Simulation summary

DFT-PBEsol predicts that potassium red bronze (KMo3O9) has a formation energy from the elements of -2.06 eV/atom.
r2SCAN+U predicts that Cs2AgPu3O12 (space group R-3m) has an absolute value of the spin moment μS at the Pu site (SOC included) of 1.03 μB and a total spin magnetization with SOC of 0.97 μB per formula unit.